## AlSbTeZn (R3m, #160)
r²SCAN+rVV10 results
in-plane (ab) hole effective mass: 0.30 mₑ
c-axis hole mass m_h,c: 1.1 mₑ

## Cs3Ca2Br3Cl4 (Immm)
r²SCAN+rVV10 results
hole effective mass along [010]: 1.7 mₑ

## C₁₁H₁₉NO₈ (P2₁, #4)
r²SCAN+rVV10 results
hole effective mass along [010]: 22 mₑ

## C₂₄H₂₄N₂O₁₂ (P1̄, #2)
r²SCAN+rVV10 results
effective mass of holes in a direction inclined at 21° to [11̄1̄]: 7.8 mₑ
effective mass of holes in a direction inclined at 5° to [101]: 10 mₑ
effective mass of holes in a direction inclined at 11° to [111̄]: 30 mₑ